Q: What does r²SCAN give for NbFeB (P-62m, hexagonal)?
A: The density of electronic states at ε_F is 0.40 per eV per atom.

Task: estimate the r²SCAN result for Fe5Ir (Cmmm, orthorhombic).
Answer: density of electronic states at ε_F 0.47 per eV per atom

Q: What does r2SCAN+rVV10 give for BaPdAs (P-6m2, hexagonal)?
A: The density of electronic states at ε_F is 0.49 per eV per atom.

Q: What does r²SCAN give for Cu2Au2In (C2/m)?
A: The density of electronic states at ε_F is 0.29 per eV per atom.

Task: estimate the r2SCAN+rVV10 result for Cs2Pu3Se6 (C2/m, monoclinic).
Answer: density of electronic states at ε_F 0.69 per eV per atom

Q: What does r²SCAN give for La2Ru2Ge2B (C2/m, monoclinic)?
A: The density of electronic states at ε_F is 0.44 per eV per atom.

Task: estimate the r²SCAN result for CuGe2SiP4 (I-42m).
Answer: density of electronic states at ε_F 0.36 per eV per atom

Q: What does r²SCAN give for Nb3MnGa2C2 (P3m1)?
A: The density of electronic states at ε_F is 0.36 per eV per atom.